Calculated properties

At the SCAN level, the yttrium scandium gallium nitride Y$_{2}$Sc$_{5}$GaN$_{8}$ (space group C222) shows a unit cell volume of 386.1 Å³ and a number of formula units Z of 2.
According to r2SCAN+U, the nickel oxide Ni$_{3}$O$_{4}$ (space group Cmmm) has a unit cell volume (14 atoms) of 138.7 Å³.
At the PBE+U level, VK$_{2}$Si$_{3}$O$_{9}$ (space group R3) shows a unit cell volume (hexagonal axes) of 1335 Å³, a number of atoms in the cell of 90 and a volume per atom of 14.83 Å³.
According to PBEsol, Al$_{4}$N$_{3}$P (space group Cm) has a unit cell volume of 200.1 Å³ and a number of atoms in the cell of 16.
At the r2SCAN level, the rubidium molybdenum fluoride RbMoF$_{4}$ (space group P2$_{1}$/c) shows a unit cell volume of 823.2 Å³ and a number of formula units Z of 8.
At the PBE level, the calcium nickel boride Ca$_{3}$Ni$_{7}$B$_{2}$ (space group R-3m) shows a unit cell volume (hexagonal axes) of 484.6 Å³, a number of atoms in the cell of 36 and a volume per atom of 13.46 Å³.
At the LDA level, CoPtSi2 (space group P21) shows a unit cell volume (Z = 2) of 97.93 Å³.
According to PBEsol, Ge$_{5}$Sn (space group Cmmm) has a unit cell volume (Z = 2) of 237.7 Å³.
According to HSE06, SrIrFeB2 (space group I-4m2) (remark: doubtful) has a unit cell volume of 158.3 Å³, a number of atoms in the cell of 10 and a volume per atom of 15.83 Å³.
According to optB88-vdW, MgCdS2 (space group I-42d) has a unit cell volume of 396.9 Å³ and a number of formula units Z of 4.
According to HSE06, TaMo2C (space group P63/mmc) has a unit cell volume (Z = 2) of 111.0 Å³.
At the PBEsol level, AlBN$_{2}$ (space group R3m) shows a unit cell volume (hexagonal axes, Z = 3) of 98.44 Å³.
At the LDA level, the magnesium silver lead sulfide MgAg$_{2}$PbS$_{4}$ (space group P-42m) shows a unit cell volume of 184.8 Å³ and a number of atoms in the cell of 8.
According to PBE, D8₈ Mn$_{5}$Si$_{3}$ has a unit cell volume of 197.7 Å³ and a number of formula units Z of 2.
According to PET-OMat-S (machine-learned potential), V$_{3}$NbSi$_{3}$Ge (space group Pm) has a unit cell volume (Z = 1) of 114.8 Å³.
According to r2SCAN, TaZrMgLiN$_{4}$ (space group C2) has a unit cell volume (16 atoms) of 173.8 Å³.
According to r2SCAN, orthorhombic LiBH$_{4}$ has a unit cell volume (24 atoms) of 205.4 Å³.
According to r2SCAN, the aluminum molybdenum nitride AlMo$_{3}$N$_{5}$ (space group Pmm2) has a unit cell volume (18 atoms) of 181.8 Å³.
According to r2SCAN, the hafnium nickel arsenide HfNiAs (space group Pnma) has a unit cell volume of 179.3 Å³, a number of formula units Z of 4 and a volume per atom of 14.94 Å³.
At the r2SCANh level, Ga16Al15Si2As31 (space group R3m) shows a unit cell volume (hexagonal axes) of 4343 Å³ and a number of formula units Z of 3.
According to PBE, the niobium germanide NbGe$_{2}$ (space group P6$_{2}$22) has a unit cell volume of 148.1 Å³ and a number of formula units Z of 3.
According to r2SCAN+rVV10, AuSiAs (space group R3m) has a unit cell volume (hexagonal axes) of 200.6 Å³, a number of atoms in the cell of 9 and a volume per atom of 22.29 Å³.
At the PET-OMat-S (machine-learned potential) level, intermetallic SrAu$_{3}$ (space group R-3m) shows a unit cell volume (hexagonal axes) of 296.7 Å³, a number of formula units Z of 3 and a volume per atom of 24.73 Å³.
According to r2SCAN, the neodymium magnesium hafnium oxide Nd$_{2}$MgHfO$_{6}$ (space group P2$_{1}$/c) has a unit cell volume of 256.0 Å³ and a number of atoms in the cell of 20.